First-principles data

tetragonal Ce1 Cu2 Gd1 O2 S2 (space group P4mm) was studied in r²SCAN, where its average electron effective mass equals 1.30 m₀.
Within PBEsol+DMFT, neutral scandium on the gold site (ScAu) in cubic Au1 Co4 Sc1 (space group F$\bar{4}$3m) (24-atom cell) is found to have a largest long-lived d-shell local moment in the paramagnetic state of 0.695 μB and a largest instantaneous d-shell magnetic moment of 1.550 μB.
Mo2CrRuN4 (space group P-3m1) was studied in HSE12s, where its density of states within about 0.2 eV of the Fermi energy equals 0.405 states/eV per atom.
Within r²SCAN+SOC, positive charge carriers (holes) in orthorhombic LaRhO$_{3}$ (lanthanum rhodate) (space group Pnma) (remark: The undoped crystal's own electrons and holes change the coefficient by 10 μV/K or more up to 10¹⁸ per cm³ at 600 K and up to 10¹⁹ at 900 K, and the second set's often at heavier doping and lower temperature too. Those values, of which some even have their sign reversed, hang on the gap, and on giving electrons and holes the same relaxation time. r2SCAN usually makes a gap too narrow. HSE06 gives these bands a gap of 2.12 eV) is found to have a peak thermoelectric power factor per relaxation time at 300 K for a thermopower magnitude of 100 μV/K or more of 7.4 ×10¹⁰ W/(m K² s).
amorphous Ge38S62 was studied in r²SCAN+rVV10 (remark: a learned potential made the glass; this method failed its lab check; its conductivities tend to be low), where its κ at 300 K in the Allen-Feldman model equals 0.228 W/mK and its coefficient of thermal diffusivity at 300 K equals 0.163 mm²/s.
BaAu2AlGa (space group P21/m) (2 + 2 superlattice) was studied in r²SCAN (remark: doubtful), where its refractive index at a wavelength of 589 nm equals 2.378.
rhombohedral Al3 Cu1 Zr2 (space group R$\bar{3}$m) was studied in r²SCAN, where its single-crystal elastic constant C11 equals 242 GPa, its single-crystal elastic constant C12 equals 57.1 GPa, its single-crystal elastic constant C13 equals 68.0 GPa, its single-crystal elastic constant C33 equals 251 GPa, its single-crystal elastic constant C44 equals 79.3 GPa and its single-crystal elastic constant C14 equals -8.2 GPa.
La9In5S21 (space group R3) was studied in r²SCAN, where its n(S 3p) per atom summed over filled states equals 4.7 and its S 3p-band center vs. VBM (occupied states) equals -1.80 eV.
Within r²SCAN, a random alloy of Pb0.238Ti0.762O2 (space group P42/mnm) is found to have a mixing energy of 38.7 meV atom⁻¹, a regular solution parameter Ω of 0.641 eV per shared site, a crystal density of 5.77 g cm⁻³ and a (V − V$_{Vegard}$)/V$_{Vegard}$ of 0.7 %.
Within r²SCAN+rVV10, monoclinic C$_{8}$H$_{7}$BrO$_{4}$ (space group P2$_{1}$/c) is found to have an average Bader volume of C of 8.5 Å3, an average Bader volume of H of 6.1 Å3, an average Bader volume of O of 15.9 Å3 and an average Bader volume of Br of 33.6 Å3.
Within r²SCAN+rVV10 with HSE06 band edges, Mg on Tb's site in KTbS2 (space group R-3m) (remark: 4f levels left out) is found to have an ε(0/−1) − E$_{v}$ of 0.63 eV and an E$_{c}$ − ε(0/−1) of 2.57 eV.
triclinic Bi2 O5 S1 (space group P1) was studied in HSE06, where its formation energy equals -1.24 eV per atom.